Simulation summary

Task: estimate the r2SCAN meta-GGA result for Sc4AgGaAl2 in R-3m (remark: metallic, and in good metals electrons carry most of the heat).
Answer: bulk modulus divided by modulus of rigidity 2.21, longitudinal speed of sound 5.51 km s⁻¹, S-wave velocity V$_{S}$ 2.92 km s⁻¹, average sound velocity 3.27 km s⁻¹, Debye temperature (Θ$_{D}$) 362 K and κ$_{ph}$,min 0.87 W m⁻¹ K⁻¹

Q: What does r2SCAN meta-GGA give for rhombohedral Li1 S2 Sn1 in R$\bar{3}$m (remark: metallic, and in good metals electrons carry most of the heat)?
A: The bulk modulus divided by modulus of rigidity is 1.60, the longitudinal speed of sound is 4.79 km s⁻¹, the S-wave velocity V$_{S}$ is 2.80 km s⁻¹, the average sound velocity is 3.10 km s⁻¹, the Debye temperature (Θ$_{D}$) is 343 K and the κ$_{ph}$,min is 0.80 W m⁻¹ K⁻¹.